Within r2SCAN meta-GGA, titanium nickel phosphide (TiNi₂P₂) (P3̄m1, trigonal) is found to have a unit cell volume (5 atoms) of 66.20 Å³.
Within DFT-LDA, CsF (P63/mmc) is found to have a volume of the conventional unit cell (4 atoms) of 118.5 Å³.
Within r2SCAN meta-GGA, Zr8O3N6 (R-3m) is found to have a conventional cell volume (hexagonal axes) of 626.3 Å³ and a number of atoms in the cell of 51.
Within r2SCAN+rVV10, C₃H₈N₁₀O (P1̄, triclinic) is found to have a cell volume of 384.6 Å³ and a number of formula units Z of 2.
InBNSb (P3m1, trigonal) was studied in rev-vdW-DF2, where its volume of the unit cell equals 212.7 Å³ and its number of atoms in the cell equals 12.
Within r2SCAN meta-GGA, Pt3Ag5 (P4/mmm) is found to have a unit cell volume (8 atoms) of 131.4 Å³.
ordered Mg₀.₇₅Cd₀.₂₅ (P6₃/mmc, hexagonal) was studied in PET-MAD-S 1.6 (machine-learned potential), where its conventional cell volume equals 171.5 Å³ and its number of atoms in the cell equals 8.
Within HSE06 hybrid DFT, RbNa2AuS2 (Pnnm) is found to have a cell volume (12 atoms) of 333.6 Å³.
Within r2SCAN-L, sodium thorium fluoride (Na₂ThF₆) (Immm, orthorhombic) is found to have a conventional cell volume of 255.3 Å³ and a number of atoms in the cell of 18.
AlB5P6 (Amm2) was studied in GFN1-xTB (tight binding), where its cell volume V equals 422.3 Å³ and its number of atoms in the cell equals 24.
Within DFT (PBE), KRb₂AgCr₂O₈ (P3̄m1, trigonal) is found to have a volume of the unit cell of 247.0 Å³ and a number of formula units Z of 1.
zinc-blende GaP (F-43m) was studied in DFT (PBE), where its volume of the conventional unit cell equals 166.9 Å³ and its number of atoms in the cell equals 8.